| Compound | Symmetry | System | Functional | Remark | Result |
|---|---|---|---|---|---|
| BiZr2 | I4/mmm | - | DFT-r2SCAN | - | distance to the convex hull 0.0 meV per atom; cohesive energy of the solid 4.97 eV atom⁻¹; DOS(EF) 0.64 per eV per atom; γ_band 4.53 mJ/(mol K²); ρ_calc 9.09 g/cc; spin-orbit-corrected formation energy per atom -0.382 eV atom⁻¹ |
| Pt2NbAl | P4/mmm | - | DFT-r2SCAN | - | distance to the convex hull 31 meV per atom; cohesive energy of the solid 6.22 eV atom⁻¹; DOS(EF) 0.59 per eV per atom; γ_band 5.56 mJ/(mol K²); ρ_calc 13.91 g/cc; spin-orbit-corrected formation energy per atom -0.857 eV atom⁻¹ |
| CaInLaZn | F-43m | - | DFT-r2SCAN | - | distance to the convex hull 30 meV per atom; cohesive energy of the solid 2.96 eV atom⁻¹; DOS(EF) 0.37 per eV per atom; γ_band 3.48 mJ/(mol K²); ρ_calc 5.34 g/cc |
| Al5C3N | P63mc | - | DFT-r2SCAN | - | vibrational entropy at 50 K 1.8 J/(mol K); vibrational entropy at 100 K 13.5 J/(mol K); vibrational entropy at 200 K 58.5 J/(mol K); vibrational entropy at 298 K 108.0 J/(mol K); vibrational entropy at 600 K 230.4 J/(mol K); vibrational entropy at 1000 K 335.7 J/(mol K) |
| SrCa2WN4 | Pmn21 | - | DFT-r2SCAN | - | vibrational entropy at 50 K 16.0 J/(mol K); vibrational entropy at 100 K 51.2 J/(mol K); vibrational entropy at 200 K 120.0 J/(mol K); vibrational entropy at 298 K 176.8 J/(mol K); vibrational entropy at 600 K 296.8 J/(mol K); vibrational entropy at 1000 K 393.6 J/(mol K) |
| AlY5 | C2/m | - | DFT-r2SCAN | - | distance to the convex hull 51 meV per atom; cohesive energy of the solid 4.15 eV atom⁻¹; DOS(EF) 0.96 per eV per atom; γ_band 13.62 mJ/(mol K²); ρ_calc 4.30 g/cc |
| YMoRu | Imma | - | DFT-r2SCAN | - | distance to the convex hull 78 meV per atom; cohesive energy of the solid 5.50 eV atom⁻¹; DOS(EF) 0.87 per eV per atom; γ_band 6.15 mJ/(mol K²); ρ_calc 8.49 g/cc |
| NbSb2Si2Zr | P4mm | - | PBEsol+DMFT | - | Sommerfeld coefficient γ 3.942 mJ/(mol K²) |
| Mg2GaPN4 | Pc | - | a learned potential, harmonic, at constant volume, without any electrons' part, on a structure that the potential relaxed and DFT didn't | - | harmonic phonon heat capacity at 298 K calculated with a machine-learned potential 126.4 J/(mol K) |
| O5Ti4 | I4/m | +1% biaxial strain in the (100) plane | PBEsol+DMFT | - | Sommerfeld coefficient γ 13.725 mJ/(mol K²) |
| amorphous Ti0.85W0.08Zr0.07O2.08 | - | - | r2SCAN+rVV10 | a learned potential made the glass | lattice vibrational entropy at 300 K 2.12 k_B per atom; energy of zero-point motion 74.5 meV per atom |
| Au6Mn3Pd2 | C2/m | - | DFT-r2SCAN | - | distance to the convex hull 82 meV per atom; cohesive energy of the solid 3.74 eV atom⁻¹; DOS(EF) 0.28 per eV per atom; γ_band 7.3 mJ/(mol K²); ρ_calc 13.67 g/cc; spin-orbit-corrected formation energy per atom -0.260 eV atom⁻¹ |